tetragonal AlAgTa (I4mm) by DFT-HSE06 => elastic constant C13 131.5 GPa, elastic constant C33 132.7 GPa, elastic constant C44 92.93 GPa, polycrystalline Poisson's ratio ν (Hill average) 0.346, longitudinal wave speed cL in a polycrystal 4.393 km/s, transverse wave speed cT in a polycrystalline solid 2.132 km/s